{"compound": "orthorhombic SnTlI3", "space_group": "No. 62", "method": "r2SCAN+rVV10", "volume of the conventional unit cell [Å³]": 780.4, "number of atoms in the cell": 20}
{"compound": "monoclinic Ni3Y3Ge", "space_group": "No. 12", "method": "r2SCAN", "unit-cell volume (28 atoms) [Å³]": 538.7, "volume per atom [Å³]": 19.24}
{"compound": "In8NAs4Sb3", "space_group": "P3m1", "method": "LDA", "conventional cell volume [Å³]": 450.7, "number of formula units Z": 1}
{"compound": "monoclinic IrSr3LiO6", "space_group": "No. 15", "method": "r2SCAN", "unit cell volume (44 atoms) [Å³]": 596.6}
{"compound": "kingite (Al3(PO4)2F3·7H2O)", "method": "r2SCAN+rVV10", "volume of the conventional unit cell [Å³]": 626.0, "number of formula units Z": 2}
{"compound": "trigonal Sn4Cu3Au", "space_group": "No. 164", "method": "PBE", "volume of the conventional unit cell (Z = 1) [Å³]": 163.2, "volume per atom [Å³]": 20.40}
{"compound": "rhombohedral In3Ag8Sb", "space_group": "No. 160", "method": "PET-MAD-S 1.6 (machine-learned potential)", "cell volume V (hexagonal axes) [Å³]": 730.4, "number of atoms in the cell": 36, "volume per atom [Å³]": 20.29}
{"compound": "C6H4AgN3O3", "space_group": "P21/c", "method": "r2SCAN+rVV10", "volume of the conventional unit cell [Å³]": 749.4, "number of atoms in the cell": 68}
{"compound": "orthorhombic TiHfPb2O6", "space_group": "No. 44", "method": "MACE-MPA-0 (machine-learned potential)", "cell volume V [Å³]": 275.5, "number of formula units Z": 2}
{"compound": "cubic Ni6Y2B", "space_group": "No. 225", "method": "r2SCAN", "volume of the unit cell (Z = 4) [Å³]": 469.4, "volume per atom [Å³]": 13.04}
{"compound": "Mg4VO5", "space_group": "C2/m", "method": "r2SCAN+U+rVV10", "cell volume V [Å³]": 187.8, "number of formula units Z": 2, "volume per atom [Å³]": 9.390}
{"compound": "tetragonal FeCo2NiSe4", "space_group": "No. 121", "method": "r2SCAN", "cell volume V (16 atoms) [Å³]": 328.6}
{"compound": "NaCaCoH6", "space_group": "F-43m", "method": "vdW-DF-C09", "unit cell volume (Z = 4) [Å³]": 327.7, "volume per atom [Å³]": 9.104}
{"compound": "rhombohedral Sn3MgSe4", "space_group": "No. 166", "method": "r2SCAN+rVV10", "volume of the unit cell (hexagonal axes, 24 atoms) [Å³]": 610.1}
{"compound": "tetragonal Al4Cu2Rh", "space_group": "No. 139", "method": "PBEsol", "cell volume [Å³]": 201.4, "number of atoms in the cell": 14}
{"compound": "tetragonal BiLa2Na2Cl5", "space_group": "No. 139", "method": "PET-OMat-S+D3(BJ) (machine-learned potential)", "volume of the conventional unit cell [Å³]": 682.2, "number of formula units Z": 2}
{"compound": "NiCu", "space_group": "P-6m2", "method": "PBE", "unit cell volume (2 atoms) [Å³]": 23.03}
{"compound": "tetragonal Rb2TeCl2Br4", "space_group": "No. 87", "method": "PET-OMat-S (machine-learned potential)", "unit cell volume [Å³]": 666.2, "number of formula units Z": 2}
{"compound": "rhombohedral SnPbSe2", "space_group": "No. 160", "method": "HSE06", "volume of the conventional unit cell (hexagonal axes) [Å³]": 355.1, "number of atoms in the cell": 12}
{"compound": "trigonal As2Se3", "space_group": "No. 164", "method": "optB88-vdW", "conventional cell volume [Å³]": 124.9, "number of atoms in the cell": 5}
{"compound": "tetragonal AgBF4Cl", "space_group": "No. 129", "method": "r2SCAN", "unit-cell volume [Å³]": 225.0, "number of atoms in the cell": 14}
{"compound": "rhombohedral MgSi2C2", "space_group": "No. 166", "method": "r2SCAN", "cell volume V (hexagonal axes) [Å³]": 168.9, "number of atoms in the cell": 15}
{"compound": "tetragonal Tl2Te5", "space_group": "No. 87", "method": "LDA", "cell volume [Å³]": 465.7, "number of atoms in the cell": 14}
{"compound": "InCu2Sb", "space_group": "R-3m", "method": "r2SCAN", "cell volume V (hexagonal axes) [Å³]": 232.0, "number of atoms in the cell": 12, "volume per atom [Å³]": 19.34}